Computed values

compound  space group  method  remark  result
Nb$_{4}$C$_{3}$N  I4/mmm  r2SCAN  -  unit cell volume 178.2 Å³; number of atoms in the cell 16
Ruddlesden–Popper Sr$_{4}$Cr$_{3}$O$_{10}$  -  CHGNet 0.3.0 (machine-learned potential)  not the ground state  cell volume 426.1 Å³; number of atoms in the cell 34
MgZnSi  P-62m  PBEsol  -  volume of the unit cell (Z = 3) 147.7 Å³
Ba$_{2}$MgAgAl$_{4}$  C2/m  PBEsol  -  volume of the conventional unit cell (16 atoms) 438.1 Å³; volume per atom 27.38 Å³
InTlS$_{2}$-III  P6$_{3}$/mmc  LDA  -  unit-cell volume 182.2 Å³; number of formula units Z 2
NbWO4  Cmmm  PET-MAD-S 1.6 (machine-learned potential)  -  unit-cell volume 136.3 Å³; number of formula units Z 2
NbAl  R$\bar{3}$m  PBE  -  unit cell volume (hexagonal axes, Z = 3) 104.2 Å³
Cr  Im-3m  CHGNet 0.3.0 (machine-learned potential)  -  cell volume (2 atoms) 23.34 Å³; volume per atom 11.67 Å³
tiemannite (mercuric selenide)  -  PBE  -  unit cell volume 248.3 Å³; number of atoms in the cell 8; volume per atom 31.04 Å³
Al$_{2}$PAs  Pmn2$_{1}$  LDA  -  conventional cell volume 170.3 Å³; number of formula units Z 2; volume per atom 21.28 Å³
LuLiH$_{2}$F$_{2}$  R3m  optB88-vdW  -  volume of the conventional unit cell (hexagonal axes, Z = 3) 217.4 Å³
Si$_{2}$CGe  Fmm2  HSE06  -  volume of the unit cell (Z = 4) 260.6 Å³
TeSeO  P2$_{1}$  r2SCAN+rVV10  -  unit cell volume 1710 Å³; number of atoms in the cell 72; volume per atom 23.75 Å³
VMoCrMn  F$\bar{4}$3m  r2SCAN  -  cell volume 210.2 Å³; number of formula units Z 4; volume per atom 13.14 Å³
Pd3Tl2Se2  R-3m  rMS-RPBEl  -  unit cell volume (hexagonal axes, 21 atoms) 448.0 Å³
Zr$_{4}$C$_{3}$N  R$\bar{3}$m  r2SCAN  -  unit-cell volume (hexagonal axes) 308.4 Å³; number of formula units Z 3; volume per atom 12.85 Å³